{"compound": "trigonal MgSr3Sb2O9", "space_group": "P-3m1", "method": "r2SCAN shifted to the HSE06 gap", "direct absorption edge (α = 1 μm⁻¹) [eV]": 3.91, "calculated onset–gap separation (E_onset − E_gap) [eV]": 0.92, "direct absorption edge (α = 10 μm⁻¹) [eV]": 5.18, "α_dir(589 nm) [per μm]": 0.00, "ideal solar cell efficiency for a 0.5 μm thick absorber with direct absorption only [%]": 0.5}